First-principles data

| compound | symmetry | case | theory | remark | energy of formation [eV] |
|---|---|---|---|---|---|
| tetragonal Ca₂IrCuN | P4/mmm | neutral boron at an interstitial site (Bᵢ), 30-atom host supercell, chemical potentials taken from the elemental phases | HSE06 hybrid DFT | doubtful: it includes the strain energy of another functional's geometry | 1.11 |
| B3 LiCl | - | neutral chlorine vacancy defect (v_Cl), in the chlorine-rich limit, using a cell of 54 atoms | MS0 | doubtful: it includes the strain energy of another functional's geometry | 4.88 |
| cubic ScPdNiGa | F4̄3m | neutral scandium-on-palladium antisite defect (Sc_Pd), 32-atom host supercell, chemical potentials taken from the elemental phases | r2SCAN meta-GGA | - | 1.65 |
| Rh2CuSi | P4/mmm | neutral Si-on-Cu antisite, 32-atom cell, from the pure elements | DFT (PBEsol) | - | -1.85 |
| monoclinic Fe₃Si₂O₈ | P2₁/c | neutral oxygen vacancy defect (v_O), O-rich | r2SCAN meta-GGA | - | 4.06 |
| monoclinic Ag₂HgGeS₄ | Pc | neutral silver vacancy defect (v_Ag), Ag-rich | r2SCAN+rVV10 | - | 0.83 |
| monoclinic PtPdF₅ | C2/c | neutral copper at an interstitial site (Cuᵢ), 28-atom host supercell, chemical potentials taken from the elemental phases | HSE06 hybrid DFT | doubtful: it includes the strain energy of another functional's geometry | -2.92 |
| Sc3TiFe8 | R3m | neutral Fe vacancy (site 4 of 4), 36-atom cell, from the pure elements | PET-OMat-S (machine-learned potential) | - | 2.55 |